DFT results

Q: What does r2SCAN meta-GGA give for AuAg2Te3 (Immm)?
A: The daylight through a 10 nm film is 67 %, the width of hyperbolic range is 0.00 eV and the mean interband ε2 from 800 to 2500 nm is 32.

Q: What does DFT (PBEsol) give for ZnNaSb (P6_3mc)?
A: The lowest optical phonon at the zone centre (negative if imaginary) is 76.48 cm⁻¹.

Task: estimate the r2SCAN meta-GGA result for Sc8Si (I4/mmm).
Answer: density 3.144 g/cm³, mean distance to the nearest neighbour 3.074 Å, lattice constant a 9.875 Å, lattice constant c 4.200 Å and mean distance from the Sc site to its 12 nearest neighbours 3.199 Å

Q: What does r2SCAN meta-GGA give for AlTaIr2 (I4/mmm)?
A: The shear modulus is 110 GPa, the Young's modulus is 290 GPa, the Poisson ratio is 0.32, the density is 16.4 g/cm³, the hydrostatic bulk modulus is 275 GPa and the universal anisotropy index is 0.93.

Task: estimate the r²SCAN+rVV10 result for MoTe4Br (P-1).
Answer: gap slope with pressure -70.9 meV/GPa, theoretical gap slope with log volume 1.50 eV, theoretical least direct gap slope with log volume 0.71 eV and hydrostatic bulk modulus 21.1 GPa

Q: What does DFT (PBEsol) give for In2Al5P3As4 (R3m) (-4.5% uniaxial strain along [0001])?
A: The volume is 22.6 Å³ per atom.

Task: estimate the r2SCAN meta-GGA result for In2LaGe (P4/mmm).
Answer: formation energy -0.54 eV per atom

Q: What does r²SCAN+U give for Mn3SbP6O24 (R3)?
A: The states at the Fermi level per eV per atom of its element (Mn 3d) is 0.098, the states at the Fermi level per eV per atom of its element (Sb 5s) is 0.003, the states at the Fermi level per eV per atom of its element (Sb 5p) is 0.003, the states at the Fermi level per eV per atom of its element (P 3p) is 0.005 and the states at the Fermi level per eV per atom of its element (O 2p) is 0.46.

Q: What does r2SCAN meta-GGA give for USc3Tl4S8 (R-3m)?
A: The sizes of spin moments (with spin-orbit coupling, U) is 2.15 μB.

Task: estimate the DFT (PBEsol) result for HfO2 (P4_2/nmc).
Answer: lattice thermal conductivity along the c axis at 300 K 4.000 W/(m K)
In the lab, HfO2 (phase not stated) shows a thermal conductivity of 1.14 W/(m K) (298 to 698 K).

Q: What does PET-OMat-S (machine-learned potential) give for In2SSe2 (Immm)?
A: The bulk modulus is 39 GPa.

Q: What does AFQMC on the volume (with the RPA's size correction and r²SCAN's curve) give for ilmenite-type TiZnO3?
A: The bulk modulus by AFQMC is 179.2 GPa and the volume by AFQMC is 10.34 Å³ per atom.

Task: estimate the HSE06+D3(BJ) result for ReW2NbSe8 (Imm2).
Answer: theoretical widest gap near the Fermi level 1.161 eV and theoretical gap between filled and empty levels 1.161 eV

Task: estimate the HSE06 hybrid DFT result for BaB2O4 (R-3c).
Answer: electronic permittivity 2.55, refractive index 1.60, birefringence 0.118, reflectance below the gap 0.053 and electronic polarisability 8.09 Å³ per formula unit
Experiment gives it a refractive index of 1.6749 (α, at 532 nm, in the basal plane) and a size of the birefringence of 0.15 (α, single crystal, at 266 nm).

Task: estimate the r²SCAN shifted to the HSE06 gap result for PdCaF4 (P2_1/c).
Answer: refractive index at 589 nm (at 10° from a) 1.61, refractive index at 589 nm (nearly perpendicular to the ab plane) 1.69 and refractive index at 589 nm (along b) 1.69

Task: estimate the r²SCAN with spin–orbit coupling result for holes in SnHgCu2Se2S2 (C2) (remark: The undoped crystal's own electrons and holes change the coefficient by 10 μV/K or more up to 10¹⁹ per cm³ at 300 K, up to 10²⁰ at 600 K and up to 10²⁰ at 900 K, and the second set's often at heavier doping and lower temperature too. Those values, of which some even have their sign reversed, hang on the gap, and on giving electrons and holes the same relaxation time. r2SCAN can close a real gap. HSE06 gives these bands a gap of 0.49 eV).
Answer: Seebeck coefficient at 600 K (doping 1e+18 per cm³) -35 μV/K, Seebeck coefficient at 600 K (doping 1e+19 per cm³) 11 μV/K, Seebeck coefficient at 600 K (doping 1e+20 per cm³) 216 μV/K and Seebeck coefficient at 600 K (doping 1e+21 per cm³) 119 μV/K

Q: What does HSE06 hybrid DFT give for CrSeS (P3m1) (on the lattice of VSeS)?
A: The density of states within about 0.2 eV of the Fermi level is 0.289 states/eV per atom, the spin polarisation near the Fermi level is 52.01 % and the largest spin moment on one atom is 2.923 μB.

Q: What does r2SCAN meta-GGA give for ZnMg3O4 (Cm)?
A: The largest Pockels coefficient is 3.38 pm/V, the largest n3r is 18.7 pm/V and the largest n3r over the permittivity along the field is 2.60 pm/V.

Q: What does HSE06 hybrid DFT give for Al2CoLu (Cmcm)?
A: The volume is 16.8 Å³ per atom.

Q: What does r2SCAN meta-GGA give for ScMgAgAl (F-43m)?
A: The formation energy is -0.28 eV per atom.

Task: estimate the r2SCAN meta-GGA result for Pt3In2 (P63/mmc) (at 600 K).
Answer: cubic forces at classical thermal displacements percent of harmonic 27, four phonon percent of heat carrying phonons scattering 11 and tunnelling percent of conductivity 16

Q: What does r²SCAN+rVV10 give for K2SHI (P2_1/m)?
A: The electron density of states mass is 0.37 m_e, the effective density of conduction states at 300 K is 5.7e+18 per cm³, the distance to the next conduction band is 0.54 eV, the hole mass is 3.1 m_e, the hole density of states mass is 2.9 m_e and the effective density of valence states at 300 K is 1.2e+20 per cm³.

Task: estimate the r²SCAN+U result for MoTl3Li2F9 (P-3m1).
Answer: nearest neighbours (Li–F) 1.93 Å, nearest neighbours (Mo–F) 1.97 Å and nearest neighbours (Tl–F) 2.70 Å

Q: What does r²SCAN+U give for Ca2MnAl2Si3O13H (P2_1/m)?
A: The elastic constant (C46) is 7.0 GPa.

Q: What does PBEsol+U give for RuCa4O6 (R-3c)?
A: The highest polar longitudinal frequency is 646 cm-1.

Q: What does HSE06 hybrid DFT give for CuSrAsF (P4/nmm)?
A: The theoretical band gap is 0.00 eV.

Q: What does PET-OMat-S (machine-learned potential) give for Li3AsSSe3 (Cm)?
A: The bulk modulus is 26 GPa.

Q: What does r2SCAN meta-GGA give for CaLaON (P4/mmm)?
A: The field gradient Vzz (Ca) is -4.28 ×10²¹ V/m², the field gradient's asymmetry (Ca) is 0.00, the quadrupole coupling size (Ca) is 4.22 MHz, the highest NQR line (Ca) is 0.905 MHz, the field gradient Vzz (La) is 9.67 ×10²¹ V/m² and the field gradient's asymmetry (La) is 0.00.

Task: estimate the r2SCAN meta-GGA result for a defect pair of an O monovacancy and a H interstitial in theta-Al2O3 (remark: the atom fills the vacancy).
Answer: metastable transition level above valence band (+1/0) 4.69 eV

Q: What does r2SCAN meta-GGA give for Au6MgY (C2/m)?
A: The reflectance (450 nm) is 54 %, the reflectance (550 nm) is 65 %, the reflectance (633 nm) is 73 % and the reflectance (650 nm) is 74 %.

Task: estimate the r²SCAN+rVV10 result for IrPSeS3 (C2/m).
Answer: elastic constant (C46) 2.3 GPa

Q: What does r2SCAN meta-GGA give for ZrCdTlF7 (Cmcm)?
A: The electrons per atom (filled shells, Zr 4d) is 1.5, the band centre from the valence band top (filled shells, Zr 4d) is -3.39 eV, the electrons per atom (filled shells, F 2p) is 5.6 and the band centre from the valence band top (filled shells, F 2p) is -2.34 eV.